r2SCAN run on Sc6FeZn5 in Immm finished: cell volume = 427.6 Å³, number of formula units Z = 2
r²SCAN+U run on beta-bismuth ferrite finished: cell volume = 240.4 Å³, number of atoms in the cell = 20
r²SCAN+U+rVV10 run on copper(II) triflate in P-1 finished: cell volume = 207.9 Å³, number of formula units Z = 1, volume per atom = 12.23 Å³
PBEsol run on MnRh6CdIn4 in Cmmm finished: cell volume (24 atoms) = 377.9 Å³
PET-OMAD-S (machine-learned potential) run on In5AlN6 in P3m1 finished: cell volume (Z = 1) = 176.1 Å³
r2SCAN run on Mn2RhSn3 in Cmmm finished: cell volume (Z = 2) = 240.8 Å³, volume per atom = 20.07 Å³
r2SCAN run on Hf2Zr2TiS10 in R3m finished: cell volume (hexagonal axes, 45 atoms) = 845.7 Å³
r2SCAN run on Mg2TiIr2 in I4/mmm finished: cell volume = 159.3 Å³, number of atoms in the cell = 10
r2SCAN run on Pb3HgTe4 in P1 finished: cell volume (16 atoms) = 556.5 Å³
r²SCAN+rVV10 run on Bi3O2ClF4 in P-1 finished: cell volume = 334.6 Å³, number of atoms in the cell = 20
r²SCAN-L run on Cd5Se4Te in R3m finished: cell volume (hexagonal axes) = 913.8 Å³, number of formula units Z = 3
r²SCAN+rVV10 run on CsRb(SH)(SeH) in Pm finished: cell volume = 175.6 Å³, number of atoms in the cell = 6